Computed values

Ca3MgAu2 (Immm) by r²SCAN → single-crystal elastic constant C11 54.1 GPa, single-crystal elastic constant C12 38.6 GPa, single-crystal elastic constant C13 35.4 GPa, single-crystal elastic constant C22 56.3 GPa, single-crystal elastic constant C23 29.9 GPa, single-crystal elastic constant C33 73.3 GPa
RhSc3Si3 (C2/m) by r²SCAN → single-crystal elastic constant C44 91.1 GPa, single-crystal elastic constant C55 66.4 GPa, single-crystal elastic constant C66 85.1 GPa, single-crystal elastic constant C15 0.1 GPa, single-crystal elastic constant C25 0.9 GPa, single-crystal elastic constant C35 6.1 GPa
Sr2NiAu (Amm2) by r²SCAN → single-crystal elastic constant C11 67.4 GPa, single-crystal elastic constant C12 25.3 GPa, single-crystal elastic constant C13 29.4 GPa, single-crystal elastic constant C22 61.3 GPa, single-crystal elastic constant C23 27.3 GPa, single-crystal elastic constant C33 53.1 GPa
CuF6Sb (Fm-3m) by r²SCAN → single-crystal elastic constant C11 104 GPa, single-crystal elastic constant C12 40.2 GPa, single-crystal elastic constant C44 10.2 GPa
Ba4NaO12Sb3 (Im-3m) by r²SCAN → single-crystal elastic constant C11 224 GPa, single-crystal elastic constant C12 67.3 GPa, single-crystal elastic constant C44 79.0 GPa
Sc6SiZn23 (Fm-3m) by r²SCAN → single-crystal elastic constant C11 131 GPa, single-crystal elastic constant C12 75.9 GPa, single-crystal elastic constant C44 69.6 GPa
AlO4V (P-1) by r²SCAN → single-crystal elastic constant C44 62.5 GPa, single-crystal elastic constant C55 53.2 GPa, single-crystal elastic constant C66 61.1 GPa, single-crystal elastic constant C14 4.2 GPa, single-crystal elastic constant C15 13.2 GPa, single-crystal elastic constant C16 13.4 GPa
B4OsPu (Pbam) by r²SCAN → single-crystal elastic constant C11 517 GPa, single-crystal elastic constant C12 105 GPa, single-crystal elastic constant C13 128 GPa, single-crystal elastic constant C22 522 GPa, single-crystal elastic constant C23 123 GPa, single-crystal elastic constant C33 441 GPa
GdO3Ti (Pnma) by r2SCAN+U → single-crystal elastic constant C44 78.0 GPa, single-crystal elastic constant C55 78.8 GPa, single-crystal elastic constant C66 89.8 GPa
CaO7P2V (P-1) by r2SCAN+U → single-crystal elastic constant C44 38.4 GPa, single-crystal elastic constant C55 55.3 GPa, single-crystal elastic constant C66 43.9 GPa, single-crystal elastic constant C14 1.4 GPa, single-crystal elastic constant C15 -13.0 GPa, single-crystal elastic constant C16 -11.3 GPa
luzonite (AsCu3S4) by r²SCAN → single-crystal elastic constant C11 112 GPa, single-crystal elastic constant C12 66.7 GPa, single-crystal elastic constant C13 67.9 GPa, single-crystal elastic constant C33 110 GPa, single-crystal elastic constant C44 49.4 GPa, single-crystal elastic constant C66 49.6 GPa
C16H20Br4CdN6O8 (P-1) by r2SCAN+rVV10 → single-crystal elastic constant C11 66.4 GPa, single-crystal elastic constant C12 27.2 GPa, single-crystal elastic constant C13 15.8 GPa, single-crystal elastic constant C22 28.0 GPa, single-crystal elastic constant C23 15.6 GPa, single-crystal elastic constant C33 34.4 GPa
AgBaCuS2 (Cmme) by r²SCAN → single-crystal elastic constant C11 67.6 GPa, single-crystal elastic constant C12 28.4 GPa, single-crystal elastic constant C13 40.1 GPa, single-crystal elastic constant C22 118 GPa, single-crystal elastic constant C23 57.6 GPa, single-crystal elastic constant C33 85.2 GPa
B4O7Rb2 (P-1) by r²SCAN → single-crystal elastic constant C44 22.9 GPa, single-crystal elastic constant C55 27.6 GPa, single-crystal elastic constant C66 19.0 GPa, single-crystal elastic constant C14 -4.8 GPa, single-crystal elastic constant C15 0.4 GPa, single-crystal elastic constant C16 -6.8 GPa
Bi4SSe5 (C2/m) by r2SCAN+rVV10 → single-crystal elastic constant C11 73.4 GPa, single-crystal elastic constant C12 16.6 GPa, single-crystal elastic constant C13 18.0 GPa, single-crystal elastic constant C22 87.2 GPa, single-crystal elastic constant C23 29.7 GPa, single-crystal elastic constant C33 51.2 GPa
CrIr2 (Pnma) by r²SCAN → single-crystal elastic constant C44 156 GPa, single-crystal elastic constant C55 184 GPa, single-crystal elastic constant C66 169 GPa
Ga5MnSc6 (Immm) by r²SCAN → single-crystal elastic constant C11 155 GPa, single-crystal elastic constant C12 78.4 GPa, single-crystal elastic constant C13 13.4 GPa, single-crystal elastic constant C22 92.4 GPa, single-crystal elastic constant C23 67.8 GPa, single-crystal elastic constant C33 152 GPa
In2O6Zn3 (P1) by r²SCAN → single-crystal elastic constant C44 46.3 GPa, single-crystal elastic constant C55 44.7 GPa, single-crystal elastic constant C66 45.1 GPa, single-crystal elastic constant C14 -0.1 GPa, single-crystal elastic constant C15 5.6 GPa, single-crystal elastic constant C16 0.1 GPa
BaN2Si (Cmce) by r²SCAN → single-crystal elastic constant C11 295 GPa, single-crystal elastic constant C12 49.9 GPa, single-crystal elastic constant C13 41.3 GPa, single-crystal elastic constant C22 133 GPa, single-crystal elastic constant C23 68.8 GPa, single-crystal elastic constant C33 212 GPa
YSc5Sb6 (C2/m) by r2SCAN+rVV10 → single-crystal elastic constant C44 56.6 GPa, single-crystal elastic constant C55 56.3 GPa, single-crystal elastic constant C66 42.0 GPa, single-crystal elastic constant C15 -19.9 GPa, single-crystal elastic constant C25 20.0 GPa, single-crystal elastic constant C35 -0.1 GPa
CaLiO4P (P31c) by r²SCAN → single-crystal elastic constant C11 79.2 GPa, single-crystal elastic constant C12 9.2 GPa, single-crystal elastic constant C13 28.5 GPa, single-crystal elastic constant C33 151 GPa, single-crystal elastic constant C44 49.9 GPa, single-crystal elastic constant C15 -4.2 GPa
Al2CaN6Si2Sr (P1) by r²SCAN → single-crystal elastic constant C24 -30.7 GPa, single-crystal elastic constant C25 1.1 GPa, single-crystal elastic constant C26 -4.8 GPa, single-crystal elastic constant C34 11.3 GPa, single-crystal elastic constant C35 -3.4 GPa, single-crystal elastic constant C36 2.9 GPa
Bi2PSbSr6 (P2_1/c) by r2SCAN+rVV10 → single-crystal elastic constant C44 16.4 GPa, single-crystal elastic constant C55 11.1 GPa, single-crystal elastic constant C66 18.1 GPa, single-crystal elastic constant C15 -0.6 GPa, single-crystal elastic constant C25 -2.3 GPa, single-crystal elastic constant C35 2.5 GPa
Rb2LiNbS4 (P-1) by r2SCAN+rVV10 → single-crystal elastic constant C45 0.0 GPa, single-crystal elastic constant C46 0.8 GPa, single-crystal elastic constant C56 0.0 GPa